Task: estimate the DFT (r2SCAN) result for the Mössbauer hyperfine parameters of 151Eu in rhombohedral Eu<sub>6</sub>PoO<sub>12</sub> (space group R-3, rhombohedral).
Answer: δ<sub>IS</sub> (Eu, rel. to EuF<sub>3</sub>) 1.2 mm/s

Q: What does r2SCAN with HSE06 band edges give for the F<sub>O</sub> defect in trigonal SrGeTeO<sub>6</sub> (space group P312, trigonal)?
A: The zero-phonon line energy E<sub>ZPL</sub> for capture of a hole by the defect with charge 0 is 3.88 eV, the reorganization energy for hole capture by the q = 0 defect is 1.71 eV, the average phonon energy for hole capture in charge state 0 is 56 meV, the Huang–Rhys factor S (lower bound, hole capture, q = 0) is 30.8, the classical barrier ΔE<sub>b</sub> for non-radiative hole capture in the 0 charge state is 0.69 eV and the vertical emission energy for radiative hole capture by the 0 state is 2.17 eV.

Q: What does EAM (force field) give for tetragonal W<sub>3</sub>MoCu<sub>2</sub>Al<sub>10</sub> (space group P4/mmm, tetragonal)?
A: The G<sub>Hill</sub> is 30.96 GPa, the isotropic Young's modulus in the Voigt–Reuss–Hill (VRH) scheme is 85.06 GPa, the elastic stiffness constant C<sub>11</sub> is 195.0 GPa, the elastic stiffness constant C<sub>12</sub> is 63.17 GPa, the elastic stiffness constant C<sub>13</sub> is 94.53 GPa and the elastic stiffness constant C<sub>33</sub> is 125.9 GPa.

Q: What does DFT (r2SCAN) give for cubic MnCoRhAs (111) (space group F-43m, cubic)?
A: The E<sub>surf</sub> is 1.55 J m⁻².

Q: What does hybrid DFT (HSE06) give for interstitial N in BaSi7N10 (space group Pc)?
A: The transition level (-/3-) above E<sub>v</sub> is 3.62 eV and the transition level (-/3-) below E<sub>c</sub> is 1.65 eV.

Q: What does DFT (r2SCAN) give for the V<sub>Ag</sub> (q = 0) defect in rhombohedral AgBS<sub>2</sub> (space group R3c, rhombohedral) (Ag-rich)?
A: The defect formation enthalpy ΔH<sub>f</sub> is 0.97 eV.

Task: estimate the DFT (LDA) result for TiMoS2Te2 (space group P-6m2) (+0.75% biaxial strain in the (0001) plane) (remark: doubtful: the smearing may have much effect on the result).
Answer: density of states within about 0.2 eV of the Fermi energy 0.627 states/eV per atom and largest local spin magnetic moment μ<sub>spin</sub> 0.000 Bohr magnetons

Q: What does r2SCAN+rVV10 give for LaAuSe2 (space group Pbcm)?
A: The electron effective mass along the c axis is 0.17 mₑ, the electron effective mass m<sub>e</sub>* along the b direction is 0.40 mₑ and the electron effective mass along a is 1.2 mₑ.

Q: What does r2SCAN+U give for MnCr2TeO8 (space group Cmmm) (remark: without LO-TO splitting)?
A: The ω<sub>max</sub>(Γ) is 780 cm-1.

Task: estimate the DFT (PBEsol) result for hexagonal CuAu<sub>6</sub>In<sub>2</sub> (space group P-62m, hexagonal).
Answer: B<sub>0</sub> 134 GPa

Task: estimate the r2SCAN+SOC result for monoclinic Ba<sub>2</sub>P<sub>7</sub>Cl (space group P2<sub>1</sub>/m, monoclinic).
Answer: Seebeck coefficient S of the undoped material in its most conductive direction at 900 K 428 μV K⁻¹, zero-doping Seebeck coefficient at 900 K in the second most conductive principal direction -746 μV K⁻¹ and Seebeck coefficient α without doping (third most conductive axis, T = 900 K) -946 μV K⁻¹

Q: What does PET-OMat-S (machine-learned potential) give for tetragonal La<sub>2</sub>Mn<sub>2</sub>O<sub>3</sub>S<sub>2</sub> (space group I4/mmm, tetragonal)?
A: The lowest ω<sub>opt</sub>(Γ) (< 0 if imaginary) is 20.54 cm-1.

Task: estimate the DFT (r2SCAN) result for tetragonal copper(I) perrhenate (CuReO<sub>4</sub>) (space group I4<sub>1</sub>cd, tetragonal).
Answer: average Bader charge of Cu 1.01 e, average Bader charge of Re 2.87 e and average Bader charge of O -0.97 e

Task: estimate the DFT (r2SCAN) result for Sr2C3 (space group Fdd2).
Answer: convex hull distance ΔE<sub>hull</sub> 22 meV atom⁻¹, cohesion energy 5.44 eV per atom and theoretical density 3.72 g/cm³

Task: estimate the r2SCAN+rVV10 result for tetragonal RbEuBr<sub>3</sub> (space group I4/mcm, tetragonal).
Answer: distance between the nearest europium and bromine atoms 2.96 Å and distance between the nearest rubidium and bromine atoms 3.53 Å

Q: What does r2SCAN0 give for cubic perovskite barium zirconate?
A: The magnetic moment per atom is 0.00 μB/atom.

Q: What does r2SCAN+rVV10 give for tetragonal Sr<sub>3</sub>SnSe<sub>4</sub> (space group P4/mmm, tetragonal)?
A: The distance between the nearest tin and selenium atoms is 3.06 Å and the distance between the nearest strontium and selenium atoms is 3.06 Å.

Task: estimate the hybrid DFT (HSE06) result for trigonal TlPdScCl<sub>6</sub> (space group P312, trigonal).
Answer: calculated band-gap energy 2.39 eV

Task: estimate the r2SCAN+U result for orthorhombic Ca<sub>2</sub>MoO<sub>4</sub> (space group Pbca, orthorhombic).
Answer: convex hull distance ΔE<sub>hull</sub> 22 meV atom⁻¹ and theoretical density 4.31 g/cm³

Q: What does DFT (r2SCAN) give for CaNi2Cu (space group R-3m)?
A: The ρλ along the worst axis is 23.6 ×10⁻¹⁶ Ω m².

Task: estimate the r2SCAN+rVV10 result for Fm-3m AgBr(111) on Immm Sr2PdO3(001).
Answer: work of interfacial separation 0.797 J m⁻², shortest interatomic distance across the interface 2.21 Å and interfacial dipole 2.00 eV

Q: What does r2SCAN+U shifted to the HSE06 gap give for triclinic LiCrV(PO<sub>4</sub>)<sub>2</sub>F<sub>2</sub> (space group P1, triclinic)?
A: The calculated absorption onset relative to the band gap is 0.11 eV, the α at 589 nm (direct transitions only) is 0.00 per μm and the ideal solar cell efficiency for a 0.5 μm thick absorber with direct absorption only is 9.7 %.

Task: estimate the DFT (r2SCAN) result for iron-zirconium-boron glass (68 at.% Fe, 14 at.% Zr and 18 at.% B) (remark: a learned potential made the glass).
Answer: harmonic c<sub>V</sub> at 100 K 0.223 J/g·K, harmonic c<sub>V</sub> at 150 K 0.310 J/g·K, harmonic c<sub>V</sub> at 200 K 0.361 J/g·K, harmonic c<sub>V</sub> at 250 K 0.393 J/g·K, harmonic c<sub>V</sub> at 300 K 0.413 J/g·K and harmonic c<sub>V</sub> at 400 K 0.437 J/g·K

Task: estimate the DFT (r2SCAN) result for tetragonal Ti<sub>2</sub>NbPd (space group P4/mmm, tetragonal).
Answer: real part of the dielectric function at 633 nm -9.3 and ε<sub>2</sub> at 633 nm 25